First-principles data

DFT-LDA predicts that NbFeAs (P-62m, #189) (remark: not the ground state) has a total magnetic moment of 0.41 μB per formula unit.
DFT (r2SCAN) predicts that Mn2CuGa (F-43m, #216) has a total magnetic moment of 0.25 μB per formula unit.
DFT (r2SCAN) predicts that Y4RhSi (P4/mcc, #124) has a total magnetic moment of 1.67 μB per formula unit.
r²SCAN+U gives Li4Zn7CoMo8Re4O48 (R3m, #160) (remark: the magnetic order is undecided) a total magnetic moment of 3.00 μB per formula unit.
DFT (r2SCAN) gives NiRh6Ir (C2/m, #12) a total magnetic moment of 0.00 μB per formula unit.
r²SCAN+D4 predicts that Bi2ZnTiO6 (P1, #1) has a total magnetic moment of 0.00 μB per formula unit.
r²SCAN+rVV10 predicts that AgPd3Cl8 (C2/m, #12) has a total magnetic moment of 0.00 μB per formula unit.
DFT (r2SCAN) predicts that YGa (Cmcm, #63) has a total magnetic moment of 0.25 μB per formula unit.
hybrid DFT (HSE06) predicts that MnRhCoGa (F-43m, #216) (remark: other calculations of this phase find no net moment) has a total magnetic moment of 5.07 μB per formula unit.
DFT (PBE) gives Cr2SbO6 (P-31c, #163) a total magnetic moment of 5.00 μB per formula unit.
r²SCAN+rVV10 predicts that Ag2Zn3SiAs4 (P-3m1, #164) has a total magnetic moment of 0.00 μB per formula unit.
hybrid DFT (HSE06) predicts that MgSc3Mn2 (P4/mmm, #123) (remark: doubtful: it relaxed to a cell whose proportions differ from the given one's by over 8%; another spin order may be lower) has a total magnetic moment of 7.26 μB per formula unit.
HSE06+D3 predicts that K2WS4 (Pnma, #62) has a total magnetic moment of 0.00 μB per formula unit.
hybrid DFT (HSE06) gives Tl3NbTe4 (I-43m, #217) a total magnetic moment of 0.00 μB per formula unit.
BLYP gives NiVO4 (C2/c) (remark: other calculations of this phase find no net moment) a total magnetic moment of 1.00 μB per formula unit.
DFT (r2SCAN) predicts that LaYMn4Si4 (P4/mmm, #123) has a total magnetic moment of 0.00 μB per formula unit.
DFT (r2SCAN) gives CeCuSi (P6_3/mmc, #194) a total magnetic moment of 0.99 μB per formula unit.
DFT (r2SCAN) gives jervisite (NaScSi2O6) a total magnetic moment of 0.00 μB per formula unit.
DFT (PBEsol) predicts that Pr2S2Te (I4/mmm) (remark: another spin order may be lower) has a total magnetic moment of 4.0 μB per formula unit.
DFT (r2SCAN) predicts that Ag3Sn6As (P2_1/m, #11) has a total magnetic moment of 0.00 μB per formula unit.
DFT (r2SCAN) gives MnAlH6 (R-3, #148) (remark: doubtful: it relaxed to a cell whose proportions differ from the given one's by over 8%; another spin order may be lower) a total magnetic moment of 4.0 μB per formula unit.
DFT (r2SCAN) predicts that Li2SrAg2 (P4/mmm, #123) has a total magnetic moment of 0.00 μB per formula unit.
r²SCAN+D4 gives Ta2VO3(AsO4)3 (P-1, #2) a total magnetic moment of 0.00 μB per formula unit.
DFT (r2SCAN) predicts that NiPtGa (C2/m, #12) has a total magnetic moment of 0.00 μB per formula unit.
DFT (r2SCAN) predicts that K2CuSb (Cmcm, #63) has a total magnetic moment of 0.00 μB per formula unit.
DFT-LDA gives In5Bi3 (I4/mcm, #140) a total magnetic moment of 0.00 μB per formula unit.
DFT (r2SCAN) predicts that Fe2MnPd (Fm-3m, #225) has a total magnetic moment of 10.16 μB per formula unit.
r²SCAN+rVV10 predicts that Li12B2P3O4(PO4)3 (P2_1, #4) has a total magnetic moment of 0.00 μB per formula unit.
DFT (r2SCAN) predicts that Hf2ZnN (P6_3/mmc, #194) has a total magnetic moment of 0.00 μB per formula unit.
AM05 gives LuMnNiGe2 (I-4m2, #119) (remark: another spin order may be lower) a total magnetic moment of 1.61 μB per formula unit.
DFT (r2SCAN) gives AlNbV2O9 (C2/m, #12) a total magnetic moment of 0.00 μB per formula unit.
DFT (r2SCAN) gives Ba2LaSnTe2 (P-3m1, #164) a total magnetic moment of 0.00 μB per formula unit.